Calculations on orthorhombic SrBa2O3 [Immm, No. 71] with SevenNet-0 (machine-learned potential) yield a unit cell volume of 247.1 Å³, a number of formula units Z of 2 and a volume per atom of 20.59 Å³.

With Stillinger-Weber (force field), we obtain for rhombohedral HgCdSSe [R3m, No. 160] a unit cell volume (hexagonal axes) of 633.3 Å³ and a number of formula units Z of 6.

Calculations on rhombohedral BaLi4P2 [R-3m, No. 166] with PBEsol yield a unit cell volume (hexagonal axes) of 390.9 Å³ and a number of atoms in the cell of 21.

Calculations on trigonal Sn2Bi2Te5 [P-3m1, No. 164] with optB86b-vdW yield a unit cell volume (9 atoms) of 304.7 Å³ and a volume per atom of 33.86 Å³.